Crystal  Symmetry  Theory  Result
Al3CuNiRu  Cmcm  DFT-LDA  unit-cell volume 301.0 Å³; number of atoms in the cell 24
MoO4Ta  P2_1/c  DFT (PBE)  unit-cell volume (Z = 2) 139.4 Å³
Bi2CuLiSr2  P-6m2  PET-MAD-S 1.6 (machine-learned potential)  unit-cell volume 172.0 Å³; number of formula units Z 1; volume per atom 28.67 Å³
BrC2NO  P-1  r2SCAN+D3(BJ)  unit-cell volume (Z = 2) 189.0 Å³
ZrTiO4 (zirconium titanate)  P2/c  MACE-MPA-0 (machine-learned potential)  unit-cell volume (12 atoms) 160.6 Å³
Cu2GeLa2Zn  P-6m2  DFT (PBEsol)  unit-cell volume 127.8 Å³; number of formula units Z 1
VGe2 (vanadium digermanide)  I4/mmm  PET-OMAD-S (machine-learned potential)  unit-cell volume (6 atoms) 85.68 Å³
Cd4S5Zn  I-4m2  r2SCAN meta-GGA  unit-cell volume 482.5 Å³; number of formula units Z 2
Ca4Po3Te  Pm-3m  PET-MAD-S 1.6 (machine-learned potential)  unit-cell volume 272.5 Å³; number of atoms in the cell 8; volume per atom 34.07 Å³
K2CN2  I4/mmm  HSE06 hybrid DFT  unit-cell volume 246.5 Å³; number of formula units Z 2
Al2LuO6Sc  Pmn2_1  HSE06 hybrid DFT  unit-cell volume 192.0 Å³; number of formula units Z 2
HgXe  Pm-3m  r2SCAN+rVV10  unit-cell volume (2 atoms) 92.46 Å³